Computed values

Ra$_{2}$Zn$_{2}$Sb$_{2}$O [P6$_{3}$/mmc]
functional: r2SCAN+rVV10
electron occupation of the 3d subshell per zinc atom: 10
centroid of the occupied Zn 3d PDOS (E$_{VBM}$ = 0): -7.04 eV
electron occupation of the 5s subshell per antimony atom: 1.8
centroid of the occupied Sb 5s PDOS (E$_{VBM}$ = 0): -8.76 eV
electron occupation of the 5p subshell per antimony atom: 4.7
centroid of the occupied Sb 5p PDOS (E$_{VBM}$ = 0): -1.77 eV

FrAgCu$_{2}$Te$_{2}$ [C2/m]
functional: TASK
m$_{e}$*: 0.46 m0

Ta$_{3}$Mo$_{5}$ [I4mm]
functional: EAM (force field)
V/N: 16.4 A^3/atom

NdZnSbO [P4/nmm], p-type transport
functional: DFT-HSE06
thermoelectric power at 300 K and a carrier density of 1e+18 cm⁻³: 595 μV/K
thermoelectric power at 300 K and a carrier density of 1e+19 cm⁻³: 397 μV/K
thermoelectric power at 300 K and a carrier density of 1e+20 cm⁻³: 204 μV/K
thermoelectric power at 300 K and a carrier density of 1e+21 cm⁻³: 51 μV/K

La$_{2}$ZnPtO$_{6}$ [R$\bar{3}$]
functional: DFT-r2SCAN
E$_{f}$: -2.45 eV per atom

Mg3BN3 [P4/mmm], Al on Mg's site, site 1a at 0 0 0, in the growth that favours it most
functional: r2SCAN with HSE06 band edges
defect formation energy of the +1 charge state for E$_{F}$ at the valence band edge: -0.56 eV
defect formation energy of the 0 charge state for E$_{F}$ at the valence band edge: 0.67 eV
defect formation energy of the -1 charge state for E$_{F}$ at the valence band edge: 2.04 eV

anhydrous calcium sulfate [P6$_{2}$22], p-type transport
functional: HSE06 + spin-orbit coupling
thermoelectric power at 300 K and a carrier density of 1e+18 cm⁻³: 666 μV/K
thermoelectric power at 300 K and a carrier density of 1e+19 cm⁻³: 468 μV/K
thermoelectric power at 300 K and a carrier density of 1e+20 cm⁻³: 274 μV/K
thermoelectric power at 300 K and a carrier density of 1e+21 cm⁻³: 110 μV/K

BaPd(PO$_{4}$)$_{2}$ [C2/m]
functional: r2SCAN with HSE06 band edges
p-type limit of E$_{F}$ − E$_{V}$: 0.05 eV

ordered In$_{0.5}$Ga$_{0.375}$Al$_{0.125}$As [P$\bar{4}$m2]
functional: DFT-HSE06
threshold energy for strong absorption (10 per micrometer): 2.203 eV
extinction coefficient k at 193 nm: 2.568

Gd$_{2}$MgPtO$_{6}$ [P2$_{1}$/c]
functional: harmonic phonons in HSE06 (as a correction to r2SCAN's, with PBEsol's Born charges)
one-dimensional root-mean-square displacement of oxygen at 298 K (HSE06): 0.077 Å
centroid of the O partial phonon DOS (HSE06): 442 1/cm

wurtsalt ZnZrN$_{2}$, (10$\bar{1}$1) surface plane
functional: DFT-r2SCAN
remark: may be polar
specific surface energy: 1.62 J/m^2

boron subarsenide (B$_{6}$As), Si incorporated on the As sublattice
functional: r2SCAN with HSE06 band edges
(0/−1) acceptor level above the valence band: 0.38 eV
(0/−1) acceptor level below the conduction band: 3.03 eV

Li$_{3}$SrP$_{2}$ [C2/m]
functional: r2SCAN shifted to the HSE06 gap
long-wavelength refractive index: 2.71
high-frequency relative permittivity: 7.32
refractive index n (λ = 589 nm): 3.08
long-wavelength birefringence: 0.202
optical anisotropy Δn (589 nm): 0.204
direct absorption edge (α = 1 μm⁻¹): 1.79 eV

HfPtZn2 [F-43m]
functional: DFT-r2SCAN
lowest zone-center optical phonon frequency (negative if imaginary): 109.0 1/cm

SrTa2O6 [Pnma], at 600 K
functional: DFT-r2SCAN
median MFP of heat-carrying phonons: 7.7 nm
v$_{median}$ of heat-carrying phonons: 2.6 km/s
τ$_{median}$ of heat-conducting phonons: 3.1 ps

C(110) (Fd$\bar{3}$m)/Ag$_{2}$SeO$_{4}$(011) (Fddd) interface
functional: r2SCAN+rVV10 with HSE06 band edges
valence band offset ΔE$_{v}$ (positive if lower in Ag$_{2}$SeO$_{4}$): 0.35 eV
conduction band offset ΔE$_{c}$ (positive if lower in Ag$_{2}$SeO$_{4}$): 3.62 eV

K2HgZn2Se4 [C2/m]
functional: r2SCAN+rVV10
main component V$_{zz}$ of the EFG tensor at K: 0.53 ×10²¹ V/m²
η of the EFG at K: 0.64
K quadrupolar coupling constant C$_{Q}$ (absolute value): 0.767 MHz
highest nuclear quadrupole resonance frequency of potassium: 0.409 MHz
main component V$_{zz}$ of the EFG tensor at Zn: -2.86 ×10²¹ V/m²
η of the EFG at Zn: 0.87

Li2PbSSe2 [Cmc21]
functional: rSCAN
calculated E$_{g}$ (direct): 1.285 eV

Na3NiO3 [P-1]
functional: r2SCAN+U
electron occupation of the 3d subshell per nickel atom: 8.0
centroid of the occupied Ni 3d PDOS (E$_{VBM}$ = 0): -3.92 eV
electron occupation of the 2p subshell per oxygen atom: 5.2
centroid of the occupied O 2p PDOS (E$_{VBM}$ = 0): -1.81 eV

Rb$_{2}$YBiSe$_{4}$ [P2/m]
functional: r2SCAN+rVV10
Rb-projected mean phonon frequency: 80 1/cm
Y-projected mean phonon frequency: 134 1/cm
Bi-projected mean phonon frequency: 75 1/cm
Se-projected mean phonon frequency: 125 1/cm

ZnBeMo2N4 [P3m1]
functional: DFT-r2SCAN
calculated E$_{gap}$: 0.54 eV

brushite CaHPO$_{4}$·2H$_{2}$O, p-type transport
functional: r2SCAN + spin-orbit coupling
remark: The holes are so heavy that they may hop rather than move in bands, which the calculation assumes
maximum power factor divided by relaxation time at 300 K: 8.2 ×10¹⁰ W/(m K² s)
maximum power factor divided by relaxation time at 600 K: 7.8 ×10¹⁰ W/(m K² s)
maximum power factor divided by relaxation time at 900 K: 6.6 ×10¹⁰ W/(m K² s)

CaMn2(P2O7)2 [P1]
functional: r2SCAN+U and HSE06
remark: signs depend on the cell's orientation
e11 coefficient: -0.09 C/m²
e12 coefficient: 0.12 C/m²
e13 coefficient: 0.04 C/m²
e14 coefficient: 0.06 C/m²
e15 coefficient: 0.07 C/m²
e16 coefficient: -0.11 C/m²

NiRhF$_{6}$ [R$\bar{3}$], T/K = 600
functional: r2SCAN+U
lattice thermal conductivity along the a axis: 4.3 W/m·K
phonon thermal conductivity along b: 4.3 W/m·K
lattice thermal conductivity along [001]: 6.0 W/m·K

Al8P5Bi3 [Amm2]
functional: DFT-HSE06
bulk modulus: 70 GPa

BaSr2Ca10 [Fmmm]
functional: DFT-r2SCAN
bulk modulus: 14 GPa

Ca$_{2}$PbBiO$_{6}$ [R3], -1% equibiaxial strain in (10$\bar{1}$0)
functional: DFT-r2SCAN
V/N: 14.5 A^3/atom

manganese aluminum [Pnma], NSP calculation
functional: DFT-r2SCAN
E$_{f}$: 0.13 eV per atom
experiment: MnAl (phase not stated): formation enthalpy -43.4 kJ/mol

Cu$_{2}$CdSiTe$_{2}$Se$_{2}$ [Fmm2], (010) surface plane, half a layer of Cu termination above Te, from the bulk band edges
functional: DFT-HSE06
E$_{vac}$ − E$_{CBM}$: 4.36 eV

Zr$_{2}$TiCu [P4/mmm]
functional: DFT-HSE06
lowest zone-center optical phonon frequency (negative if imaginary): 120.9 1/cm

La$_{2}$CoInBi [P4/mmm]
functional: r2SCAN+rVV10
shear modulus G: 30.9 GPa
modulus of elasticity: 79.9 GPa
lateral contraction ratio ν: 0.29
theoretical density: 8.10 g/cm³
K: 62.3 GPa
universal anisotropy index A^U: 1.2

Pb(SeO$_{3}$)$_{2}$ [P2$_{1}$/c]
functional: r2SCAN + spin-orbit coupling
spin splitting of the valence band: 0.00 meV
valence-band spin-splitting strength α$_{v}$: 0.00 eV Å
spin-orbit-induced spin splitting in the conduction band: 0.00 meV
CB spin-splitting coefficient α: 0.00 eV Å